DFT results

r²SCAN gives the tantalum vanadium gallium carbide TaVGaC [#186] a Ta 5d partial density of states at the Fermi level per eV per Ta atom of 0.47, a V 3d partial density of states at the Fermi level per eV per V atom of 1.09, a Ga 4s partial density of states at the Fermi level per eV per Ga atom of 0.005, a Ga 4p partial density of states at the Fermi level per eV per Ga atom of 0.13 and a C 2p partial density of states at the Fermi level per eV per C atom of 0.052.
r²SCAN gives the magnesium aluminum fluoride Mg16Al12F [#8] an Al 3p partial density of states at the Fermi level per eV per Al atom of 0.30 and a F 2p partial density of states at the Fermi level per eV per F atom of 0.030.
r²SCAN predicts that intermetallic Sc5GaSn3 [#193] has a Sc 3d partial density of states at the Fermi level per eV per Sc atom of 1.23, a Ga 4s partial density of states at the Fermi level per eV per Ga atom of 0.019, a Ga 4p partial density of states at the Fermi level per eV per Ga atom of 0.75, a Sn 5s partial density of states at the Fermi level per eV per Sn atom of 0.016 and a Sn 5p partial density of states at the Fermi level per eV per Sn atom of 0.30.
r2SCAN+rVV10 gives Ac2Ni2Br [R-3m] an Ac 6d partial density of states at the Fermi level per eV per Ac atom of 0.68, an Ac 5f partial density of states at the Fermi level per eV per Ac atom of 0.081, a Ni 3d partial density of states at the Fermi level per eV per Ni atom of 0.87 and a Br 4p partial density of states at the Fermi level per eV per Br atom of 0.060.
r2SCAN+rVV10 predicts that intermetallic La6MnBi2 [#189] has a La 5d partial density of states at the Fermi level per eV per La atom of 0.70, a La 4f partial density of states at the Fermi level per eV per La atom of 0.062, a Mn 3d partial density of states at the Fermi level per eV per Mn atom of 0.21, a Bi 6s partial density of states at the Fermi level per eV per Bi atom of 0.007 and a Bi 6p partial density of states at the Fermi level per eV per Bi atom of 0.10.
r²SCAN gives the scandium iridium carbide Sc3IrC4 [#71] a Sc 3d partial density of states at the Fermi level per eV per Sc atom of 0.32, an Ir 5d partial density of states at the Fermi level per eV per Ir atom of 0.44 and a C 2p partial density of states at the Fermi level per eV per C atom of 0.19.
r²SCAN predicts that the neptunium nitride Np2N [#164] has a Np 6d partial density of states at the Fermi level per eV per Np atom of 0.15, a Np 5f partial density of states at the Fermi level per eV per Np atom of 1.40 and a N 2p partial density of states at the Fermi level per eV per N atom of 0.041.
r²SCAN gives intermetallic TiPtCu2Zn [#11] a Ti 3d partial density of states at the Fermi level per eV per Ti atom of 0.99, a Pt 5d partial density of states at the Fermi level per eV per Pt atom of 0.18, a Cu 3d partial density of states at the Fermi level per eV per Cu atom of 0.092 and a Zn 3d partial density of states at the Fermi level per eV per Zn atom of 0.010.